Calculated properties

At the DFT-PBEsol level, ZrSiC₂ [P6₃mc, hexagonal] shows a unit cell volume (Z = 2) of 105.1 Å³ and a volume per atom of 13.13 Å³.
At the r²SCAN+rVV10 level, Nb₂SiI₂ [P-3m1, trigonal] shows a unit cell volume of 127.6 Å³ and a number of formula units Z of 1.
At the r²SCAN+rVV10 level, Zr₈O₈TeSe₃S₄ [P4mm, tetragonal] shows a conventional cell volume (24 atoms) of 379.0 Å³ and a volume per atom of 15.79 Å³.
According to DFT (r2SCAN), Li₂Ga₇ [R3m, rhombohedral] has a unit cell volume (hexagonal axes) of 1018 Å³ and a number of atoms in the cell of 54.